compound; space group; system; theory; remark; result
MnB2O4; C2/c; at 600 K; r2SCAN+U; -; "cubic forces at classical thermal displacements percent of harmonic 16; four phonon percent of heat carrying phonons scattering 14; tunnelling percent of conductivity 16"
SrLaPd2Sb2; P-3m1; -; vdW-DF; without LO-TO splitting; highest zone-center phonon frequency 177 cm-1
C8H20AgBiI5N; P-1; -; r2SCAN+rVV10; -; "mean Bader charge (Ag) 0.32 e; mean Bader charge (Bi) 1.19 e; mean Bader charge (C) 0.11 e; mean Bader charge (N) -0.99 e; mean Bader charge (H) 0.04 e; mean Bader charge (I) -0.45 e"
P-3m1 MgI2(0001) on P21/c Bi2O3(010), fit 2; -; -; r2SCAN+rVV10; -; "work of separation 0.203 J/m²; shortest distance across 3.44 Å; interface dipole -0.0294 eV"
K3AlP2O8; C2/m; -; DFT-r2SCAN; -; "nearest neighbours (P–O) 1.52 Å; nearest neighbours (Al–O) 1.91 Å; nearest neighbours (K–O) 2.63 Å"
Cu2Cs6Si2Te7Se; Cm; -; DFT-r2SCAN; -; net magnetic moment 0.00 μB/atom
cesium indium bromide (CsInBr2); R-3m; -; DFT-r2SCAN; -; calculated band gap 2.85 eV
CuSbO3F; P-1; -; DFT-r2SCAN; -; "electron density of states mass 0.36 m_e; effective density of conduction states at 300 K 5.5e+18 per cm³; distance to the next conduction band of its spin 0.35 eV; hole mass 16 m_e; hole density of states mass 13 m_e; effective density of valence states at 300 K 1.1e+21 per cm³"
Co2GeTe5; P6_3/mmc; -; r2SCAN+rVV10; the magnetic order is undecided; "largest atomic moment 0.53 μB; magnetisation 0.00 T; size of the spin polarisation at Fermi level 0.00 %; lead of parallel spins over the best other order 0.0 meV per magnetic atom"
barium indium gallium germanide (Ba2In4GaGe3); P-4m2; -; DFT-r2SCAN; -; "absorption of a small sphere in water (400 to 700 nm) 13 μm²/μm³; absorption of a small sphere in water (700 to 1350 nm) 4.6 μm²/μm³"
ThLi2GeSe4; P2/m; -; r2SCAN + SOC; -; "valence spin splitting 0.00 meV; valence spin splitting coefficient α 0.00 eV Å; conduction spin splitting 0.00 meV; conduction spin splitting coefficient α 0.00 eV Å"
lithium iridium telluride (LiIrTe2); P-3m1; -; PET-OMAD-S (machine-learned potential); -; volume 21.0 Å³/atom
TiRu4Al3 intermetallic; I4/mmm; -; DFT-PBEsol; without LO-TO splitting; highest zone-center phonon frequency 356 cm-1
silver mercury indium telluride (AgHg2InTe4); I-42m; (110) surface, outermost layer a half-occupied layer of Hg2Te2, subsurface AgInTe2; r2SCAN+rVV10; -; "outer atoms move out from slab middle (Hg) -0.99 Å; outer atoms move out from slab middle (Te) 0.19 Å"
Sc3Mg2Zr3 intermetallic; Immm; -; DFT-r2SCAN; -; bulk modulus 63 GPa
cadmium gold fluoride (CdAu2F8); P4/mcc; -; DFT-r2SCAN; -; "mean Bader basin volume (Cd) 13.3 Å³; mean Bader basin volume (Au) 17.5 Å³; mean Bader basin volume (F) 14.1 Å³"
SrCoO3; Cmc21; -; DFT-HSE06; -; calculated band gap 0.00 eV
Ir4SiP; P4/mmm; -; DFT-r2SCAN; -; "nearest neighbours (Ir–P) 2.40 Å; nearest neighbours (Ir–Si) 2.43 Å"
Ba8Ag intermetallic; I4/mmm; -; DFT-r2SCAN; metallic, and in good metals electrons carry most of the heat; "bulk over shear modulus 1.66; longitudinal sound speed 2.05 km/s; transverse sound speed 1.18 km/s; mean sound speed 1.31 km/s; Debye temperature 102 K; minimum lattice thermal conductivity 0.17 W/(m K)"
strontium zinc ruthenium oxide (Sr3ZnRu2O9); P-3m1; -; DFT-r2SCAN; -; "mean Bader charge (Sr) 1.65 e; mean Bader charge (Zn) 1.45 e; mean Bader charge (Ru) 2.11 e; mean Bader charge (O) -1.18 e"
copper gold silicide (CuAu8Si2); Immm; -; DFT-r2SCAN; -; "field gradient Vzz (Cu) -1.72 ×10²¹ V/m²; field gradient's asymmetry (Cu) 0.23; quadrupole coupling size (Cu) 9.17 MHz; highest NQR line (Cu) 4.62 MHz; field gradient Vzz (Si) -1.63 ×10²¹ V/m²; field gradient's asymmetry (Si) 0.77"
Sc2HfZn intermetallic; P4/mmm; -; DFT-r2SCAN; -; "states at Fermi level with spin-orbit coupling 0.85 per eV per atom; cohesive energy with spin-orbit coupling 4.05 eV/atom"
InAt; Cmcm; -; r2SCAN+rVV10; -; distance to the next valence band 0.53 eV
indium plutonium tin bromide (InPuSn2Br8); P-1; -; r2SCAN+U; -; site moments (Pu) 4.82 μB
Zr5Fe2Bi; I4/mcm; -; DFT-r2SCAN; -; "field gradient Vzz (Fe) 4.33 ×10²¹ V/m²; field gradient's asymmetry (Fe) 0.21; field gradient Vzz (Bi) 12.3 ×10²¹ V/m²; field gradient's asymmetry (Bi) 0.09; quadrupole coupling size (Bi) 125 MHz; highest NQR line (Bi) 20.9 MHz"
barium platinum zirconium oxide (Ba3Pt2ZrO9); P6_3/mmc; n-type carriers; HSE06 + SOC; -; "Seebeck coefficient at 900 K (doping 1e+18 per cm³) -830 μV/K; Seebeck coefficient at 900 K (doping 1e+19 per cm³) -632 μV/K; Seebeck coefficient at 900 K (doping 1e+20 per cm³) -434 μV/K; Seebeck coefficient at 900 K (doping 1e+21 per cm³) -241 μV/K"
Mg2CdTe3; Cc; -; DFT-r2SCAN; -; "mean static permittivity 8.1; mean polar phonon 28 meV; mean phonon 18 meV"
CuYBaTe2Se; Cmcm; selenium-site nitrogen; DFT-HSE06; -; "transition level above valence band (0/-1) 0.03 eV; transition level below conduction band (0/-1) 1.24 eV"
Sc2In4O9; P-3c1; In on Sc's site, in the growth that favours it most; r2SCAN with HSE06 band edges; -; formation energy with Fermi level at valence band top (charge 0) -0.07 eV
Sr5Mg2In; Pbam; -; DFT-r2SCAN; -; "mean Bader basin volume (Sr) 27.7 Å³; mean Bader basin volume (Mg) 60.2 Å³; mean Bader basin volume (In) 64.9 Å³"
AlCr2VS6; R3; -; r2SCAN + SOC; -; spin magnetisation 0.54 T
zinc indium selenide (ZnIn2Se4); -; 2D form, on the lattice of ZnIn2S4; DFT-PBEsol; -; density of states within about 0.2 eV of the Fermi level 0.194 states/eV per atom